DFT results

Within r²SCAN, tetragonal CaNi9Si2 in I4_1/amd is found to have a volume-specific absorption cross-section σ_abs/V of a small sphere in H₂O (400–700 nm) of 16 μm²/μm³ and a volume-specific absorption cross-section σ_abs/V of a small sphere in H₂O (700–1350 nm) of 4.1 μm²/μm³.

Within r²SCAN, orthorhombic VPtGa in Cmmm is found to have a volume-specific absorption cross-section σ_abs/V of a small sphere in H₂O (400–700 nm) of 12 μm²/μm³ and a volume-specific absorption cross-section σ_abs/V of a small sphere in H₂O (700–1350 nm) of 5.4 μm²/μm³.

Mg4Ga5Al2 in P2/m was studied in r²SCAN, where its volume-specific absorption cross-section σ_abs/V of a small sphere in H₂O (400–700 nm) equals 7.2 μm²/μm³ and its volume-specific absorption cross-section σ_abs/V of a small sphere in H₂O (700–1350 nm) equals 1.2 μm²/μm³.

Within r²SCAN, Co3InB in Pm-3m is found to have a volume-specific absorption cross-section σ_abs/V of a small sphere in H₂O (400–700 nm) of 19 μm²/μm³ and a volume-specific absorption cross-section σ_abs/V of a small sphere in H₂O (700–1350 nm) of 4.0 μm²/μm³.

tetragonal La4Ni in I4/m was studied in r²SCAN, where its volume-specific absorption cross-section σ_abs/V of a small sphere in H₂O (400–700 nm) equals 15 μm²/μm³ and its volume-specific absorption cross-section σ_abs/V of a small sphere in H₂O (700–1350 nm) equals 4.0 μm²/μm³.

Within r²SCAN, cubic LaMn4P12 in Im-3 is found to have a volume-specific absorption cross-section σ_abs/V of a small sphere in H₂O (400–700 nm) of 6.4 μm²/μm³ and a volume-specific absorption cross-section σ_abs/V of a small sphere in H₂O (700–1350 nm) of 4.2 μm²/μm³.

hexagonal Os2B3 in P6_3/mmc was studied in r²SCAN, where its volume-specific absorption cross-section σ_abs/V of a small sphere in H₂O (400–700 nm) equals 9.1 μm²/μm³ and its volume-specific absorption cross-section σ_abs/V of a small sphere in H₂O (700–1350 nm) equals 8.7 μm²/μm³.

orthorhombic ScHf5Ir6 in Immm was studied in r²SCAN, where its volume-specific absorption cross-section σ_abs/V of a small sphere in H₂O (400–700 nm) equals 13 μm²/μm³ and its volume-specific absorption cross-section σ_abs/V of a small sphere in H₂O (700–1350 nm) equals 5.3 μm²/μm³.

monoclinic Fe4Co in C2/m was studied in r²SCAN, where its volume-specific absorption cross-section σ_abs/V of a small sphere in H₂O (400–700 nm) equals 15 μm²/μm³ and its volume-specific absorption cross-section σ_abs/V of a small sphere in H₂O (700–1350 nm) equals 5.4 μm²/μm³.

Within r²SCAN, cubic Sc3Ni6In2 in Im-3m is found to have a volume-specific absorption cross-section σ_abs/V of a small sphere in H₂O (400–700 nm) of 19 μm²/μm³ and a volume-specific absorption cross-section σ_abs/V of a small sphere in H₂O (700–1350 nm) of 3.5 μm²/μm³.

Within r²SCAN, orthorhombic MgPt2Si in Cmcm is found to have a volume-specific absorption cross-section σ_abs/V of a small sphere in H₂O (400–700 nm) of 18 μm²/μm³ and a volume-specific absorption cross-section σ_abs/V of a small sphere in H₂O (700–1350 nm) of 5.9 μm²/μm³.

La3Al3Ge2 in Cmcm was studied in r²SCAN, where its volume-specific absorption cross-section σ_abs/V of a small sphere in H₂O (400–700 nm) equals 15 μm²/μm³ and its volume-specific absorption cross-section σ_abs/V of a small sphere in H₂O (700–1350 nm) equals 5.9 μm²/μm³.

Within r²SCAN, tetragonal La2Rh4CuP3 in P-4m2 is found to have a volume-specific absorption cross-section σ_abs/V of a small sphere in H₂O (400–700 nm) of 15 μm²/μm³ and a volume-specific absorption cross-section σ_abs/V of a small sphere in H₂O (700–1350 nm) of 5.0 μm²/μm³.

Within r²SCAN+U, cubic Sr4NiRh3O12 in Im-3m is found to have a volume-specific absorption cross-section σ_abs/V of a small sphere in H₂O (400–700 nm) of 30 μm²/μm³ and a volume-specific absorption cross-section σ_abs/V of a small sphere in H₂O (700–1350 nm) of 12 μm²/μm³.

orthorhombic Ti3CSe in Cmcm was studied in r²SCAN, where its volume-specific absorption cross-section σ_abs/V of a small sphere in H₂O (400–700 nm) equals 18 μm²/μm³ and its volume-specific absorption cross-section σ_abs/V of a small sphere in H₂O (700–1350 nm) equals 5.2 μm²/μm³.

monoclinic Hf3Au2Ga4 in C2/m was studied in r²SCAN, where its volume-specific absorption cross-section σ_abs/V of a small sphere in H₂O (400–700 nm) equals 12 μm²/μm³ and its volume-specific absorption cross-section σ_abs/V of a small sphere in H₂O (700–1350 nm) equals 4.5 μm²/μm³.

Within r²SCAN, orthorhombic CoGa3 in Pnma is found to have a volume-specific absorption cross-section σ_abs/V of a small sphere in H₂O (400–700 nm) of 8.3 μm²/μm³ and a volume-specific absorption cross-section σ_abs/V of a small sphere in H₂O (700–1350 nm) of 5.3 μm²/μm³.

Within r²SCAN, monoclinic La2Rh2Al in C2/c is found to have a volume-specific absorption cross-section σ_abs/V of a small sphere in H₂O (400–700 nm) of 14 μm²/μm³ and a volume-specific absorption cross-section σ_abs/V of a small sphere in H₂O (700–1350 nm) of 5.0 μm²/μm³.

Within r²SCAN, monoclinic Ta2Mo9 in C2/m is found to have a volume-specific absorption cross-section σ_abs/V of a small sphere in H₂O (400–700 nm) of 9.7 μm²/μm³ and a volume-specific absorption cross-section σ_abs/V of a small sphere in H₂O (700–1350 nm) of 4.0 μm²/μm³.

Within r²SCAN, ScNiSn in P-62m is found to have a volume-specific absorption cross-section σ_abs/V of a small sphere in H₂O (400–700 nm) of 12 μm²/μm³ and a volume-specific absorption cross-section σ_abs/V of a small sphere in H₂O (700–1350 nm) of 3.7 μm²/μm³.

Within r²SCAN+U, cubic PbVO3 in Pm-3m is found to have a volume-specific absorption cross-section σ_abs/V of a small sphere in H₂O (400–700 nm) of 7.8 μm²/μm³ and a volume-specific absorption cross-section σ_abs/V of a small sphere in H₂O (700–1350 nm) of 13 μm²/μm³.

Within r²SCAN, orthorhombic In2MoTeO8 in Cmmm is found to have a volume-specific absorption cross-section σ_abs/V of a small sphere in H₂O (400–700 nm) of 9.9 μm²/μm³ and a volume-specific absorption cross-section σ_abs/V of a small sphere in H₂O (700–1350 nm) of 6.1 μm²/μm³.

Within r²SCAN, cubic VWCrMn in F-43m is found to have a volume-specific absorption cross-section σ_abs/V of a small sphere in H₂O (400–700 nm) of 7.4 μm²/μm³ and a volume-specific absorption cross-section σ_abs/V of a small sphere in H₂O (700–1350 nm) of 3.5 μm²/μm³.

Within r²SCAN, Sr2MgRh4Bi3 in P-4m2 is found to have a volume-specific absorption cross-section σ_abs/V of a small sphere in H₂O (400–700 nm) of 26 μm²/μm³ and a volume-specific absorption cross-section σ_abs/V of a small sphere in H₂O (700–1350 nm) of 6.7 μm²/μm³.